W$_2$SSe$_3$ [P3m1, No. 156] by optB88-vdW → unit-cell volume 124.1 Å³, number of formula units Z 1
Cu$_2$PdLa [R3m, No. 160] by AM05 → conventional cell volume (hexagonal axes) 223.6 Å³, number of atoms in the cell 12
TaTi$_3$Mg$_8$CO$_7$N$_4$ [P6$_3$mc, No. 186] by r2SCAN → volume of the conventional unit cell 457.9 Å³, number of atoms in the cell 48
CsHSe [P21/m] by PBEsol+D4 → unit-cell volume 187.0 Å³, number of formula units Z 2
cubic perovskite CoBaO$_3$ by r2SCAN → cell volume V 60.20 Å³, number of formula units Z 1
Ta3W2Mo2 [P-1] by EAM (force field) → unit cell volume (7 atoms) 116.3 Å³
Sb$_2$Se$_5$ [C2/m, No. 12] by SCAN+rVV10 → volume of the conventional unit cell 459.9 Å³, number of formula units Z 2
ZrHf$_4$BN$_4$ [I4/m, No. 87] by PET-MAD-S 1.6 (machine-learned potential) → unit cell volume (Z = 2) 244.8 Å³
NaTl3 [I4/mmm] by r2SCAN → cell volume 225.1 Å³, number of atoms in the cell 8
InGaP2 [P3m1] by GFN1-xTB (tight binding) → cell volume 96.47 Å³, number of formula units Z 1
BaAuZn2 [R-3m] by PET-OMAD-S (machine-learned potential) → unit-cell volume (hexagonal axes, Z = 3) 288.2 Å³, volume per atom 24.02 Å³
HfMgSb$_2$O$_8$ [Cmmm, No. 65] by r2SCAN → volume of the unit cell 280.6 Å³, number of atoms in the cell 24